1. PaO2Cl (Cmcm): r²SCAN+rVV10 shifted to the HSE06 gap refractive index in the long-wavelength limit 2.01, high-frequency dielectric constant ε∞ 4.05, n(589 nm) 2.07, zero-frequency electronic birefringence Δn(0) 0.103, birefringence (λ = 589 nm) 0.114, Abbe's number 26
2. Co2Ni8Pd (C2/m): r2SCAN elastic tensor component C11 354 GPa, elastic tensor component C12 177 GPa, elastic tensor component C13 115 GPa, elastic tensor component C22 287 GPa, elastic tensor component C23 186 GPa, elastic tensor component C33 352 GPa
3. K3VO4 (I-42m): HSE06 calculated Eg 5.2 eV
4. Zn4Si2O7(OH)2·H2O (Imm2): r2SCAN (remark: signs depend on the cell's orientation) piezoelectric stress coefficient e15 0.00 C m⁻², piezoelectric stress coefficient e24 0.01 C m⁻², piezoelectric stress coefficient e31 0.06 C m⁻², piezoelectric stress coefficient e32 0.12 C m⁻², piezoelectric stress coefficient e33 -0.67 C m⁻²
5. SrSc2SiO6 (Cmc21): r2SCAN magnetic moment 0.0 μB/atom
6. RuSi2 (Fm-3m): OFR2 DOS within ~0.2 eV of EF 0.738 states/eV per atom, mean magnitude of the group velocity on the Fermi surface 5.664 10⁵ m/s
7. Cs3Ac3PaS8 (R-3m): HSE06 calculated min. direct gap 1.96 eV
8. LiSr2TaN3F (Pbca): r2SCAN shortest Li–F bond length 1.90 Å, shortest Ta–N bond length 1.91 Å, shortest Sr–F bond length 2.53 Å, shortest Sr–N bond length 2.60 Å
9. SrCoMoN3 (P-1): r2SCAN largest site-resolved magnetic moment 1.57 μ_B, magnetisation μ0M 0.00 T, ferromagnetic stabilization energy relative to the lowest competing magnetic order -75 meV per magnetic atom
10. SrNb2O4 (Pbcm): r2SCAN maximum directional lattice thermal conductivity at room temperature from the Boltzmann transport equation with r2SCAN 28.88 W/(m K)
11. Cs2Pr2PaSe6 (C2/m): r²SCAN+rVV10 shifted to the HSE06 gap refractive index in the long-wavelength limit 2.17, high-frequency dielectric constant ε∞ 4.69, n(589 nm) 2.40, zero-frequency electronic birefringence Δn(0) 0.157, birefringence (λ = 589 nm) 0.365, direct absorption onset at α = 1 μm⁻¹ 2.08 eV
12. Na3AsSe3 (P213): r²SCAN+rVV10 shifted to the HSE06 gap refractive index in the long-wavelength limit 2.33, high-frequency dielectric constant ε∞ 5.44, n(589 nm) 2.55, Abbe's number 6.2, direct absorption onset at α = 1 μm⁻¹ 2.89 eV, calculated energy difference ΔE (absorption onset minus band gap) 0.05 eV
13. KGa(SeO4)2 (C2/m): r2SCAN conduction-band effective mass 0.58 m_e
14. Sc4Nb2Ga3C3 (C2/c): r2SCAN Vzz(Nb) 2.77 ×10²¹ V/m², asymmetry parameter η of the Nb EFG tensor 0.32, abs(CQ) for Nb 21.4 MHz, frequency of the uppermost Nb NQR line 3.54 MHz
15. C3H9F6N3O2V2 (P2221): r²SCAN+U+rVV10 ⟨V_Bader⟩(V) 7.3 Å3, ⟨V_Bader⟩(C) 10.2 Å3, ⟨V_Bader⟩(O) 19.2 Å3, ⟨V_Bader⟩(N) 13.7 Å3, ⟨V_Bader⟩(H) 3.5 Å3, ⟨V_Bader⟩(F) 14.1 Å3
16. Sc2Mg (Cmcm): r2SCAN (remark: the magnetic order is undecided) largest site-resolved magnetic moment 0.32 μ_B, magnetisation μ0M 0.17 T, unsigned degree of spin polarisation at EF 9 %, ferromagnetic stabilization energy relative to the lowest competing magnetic order 2 meV per magnetic atom